r2SCAN with HSE06's shift gives amorphous Nb–Ge–Bi–Te–O (8.1 at.% Nb, 4.2 at.% Ge, 1.6 at.% Bi, 18.4 at.% Te and 67.7 at.% O) (remark: a learned potential made the glass) a calculated Tauc gap of 3.70 eV and a refractive index at 633 nm of 2.163.
r2SCAN with HSE06's shift predicts that amorphous Si30.2Y3.7O66 (remark: a learned potential made the glass) has a calculated Tauc gap of 6.63 eV and a refractive index at 633 nm of 1.521.
r2SCAN with HSE06's shift predicts that amorphous Si–Ba–O (26.5 at.% Si, 10.3 at.% Ba and 63.2 at.% O) (remark: a learned potential made the glass) has a calculated Tauc gap of 6.363 eV and a refractive index at 633 nm of 1.605.
r2SCAN with HSE06's shift predicts that amorphous GeAsTeSe (atomic ratio Ge:As:Te:Se = 49:11:9:31) (remark: a learned potential made the glass; this method failed a lab check: Tauc gap, between like materials) has a calculated Tauc gap of 0.511 eV.
r2SCAN with HSE06's shift gives amorphous Hf–Ta–Sr–Si–O (10.7 at.% Hf, 9 at.% Ta, 7.9 at.% Sr, 6.9 at.% Si and 65.5 at.% O) (remark: a learned potential made the glass) a calculated Tauc gap of 5.256 eV and a refractive index at 633 nm of 1.867.
r2SCAN with HSE06's shift gives amorphous Hf–Al–Zr–O (20.7 at.% Hf, 6.9 at.% Al, 6.9 at.% Zr and 65.5 at.% O) (remark: a learned potential made the glass) a calculated Tauc gap of 5.340 eV and a refractive index at 633 nm of 2.065.
r2SCAN with HSE06's shift predicts that amorphous Al–Y–Sc–O–N (32.1 at.% Al, 7.5 at.% Y, 4.4 at.% Sc, 35.8 at.% O and 20.1 at.% N) (remark: a learned potential made the glass) has a calculated Tauc gap of 4.310 eV and a refractive index at 633 nm of 1.971.
r2SCAN with HSE06's shift gives amorphous P11Si7Se82 (remark: a learned potential made the glass; this method failed a lab check: Tauc gap, between like materials) a calculated Tauc gap of 1.593 eV.
r2SCAN with HSE06's shift gives amorphous Si–Al–Zr–O–N (22.8 at.% Si, 12.4 at.% Al, 3.5 at.% Zr, 41.7 at.% O and 19.6 at.% N) (remark: a learned potential made the glass) a calculated Tauc gap of 3.946 eV and a refractive index at 633 nm of 1.778.
r2SCAN with HSE06's shift gives amorphous Si–B–Ca–O (22.2 at.% Si, 7.4 at.% B, 7.4 at.% Ca and 63 at.% O) (remark: a learned potential made the glass) a calculated Tauc gap of 6.885 eV and a refractive index at 633 nm of 1.536.
r2SCAN with HSE06's shift gives amorphous Al–Si–Y–O (27.8 at.% Al, 6.9 at.% Si, 3.9 at.% Y and 61.4 at.% O) (remark: a learned potential made the glass) a calculated Tauc gap of 6.084 eV and a refractive index at 633 nm of 1.678.
r2SCAN with HSE06's shift predicts that amorphous Ti–Hf–Sr–O (20.1 at.% Ti, 10.7 at.% Hf, 3.8 at.% Sr and 65.4 at.% O) (remark: a learned potential made the glass) has a calculated Tauc gap of 4.240 eV and a refractive index at 633 nm of 2.216.
r2SCAN with HSE06's shift gives amorphous GeSeS (atomic ratio Ge:Se:S = 28:53:19) (remark: a learned potential made the glass; this method failed a lab check: Tauc gap, between like materials) a calculated Tauc gap of 2.003 eV.
r2SCAN with HSE06's shift gives amorphous Hf–Y–Zr–Al–O (11.1 at.% Hf, 10.4 at.% Y, 9.3 at.% Zr, 5 at.% Al and 64.1 at.% O) (remark: a learned potential made the glass) a calculated Tauc gap of 5.351 eV and a refractive index at 633 nm of 2.028.
r2SCAN with HSE06's shift gives amorphous Sb28Ge11Se31Te30 (remark: a learned potential made the glass; this method failed a lab check: Tauc gap, between like materials) a calculated Tauc gap of 1.035 eV.
r2SCAN with HSE06's shift predicts that amorphous Al–Si–B–O (20 at.% Al, 11 at.% Si, 6.8 at.% B and 62.2 at.% O) (remark: a learned potential made the glass) has a calculated Tauc gap of 6.418 eV and a refractive index at 633 nm of 1.561.